| compound | space group | functional | magnetic moment [μB per atom] |
|---|---|---|---|
| CaAlTeBr3 | P3m1 | r²SCAN | 0.00 |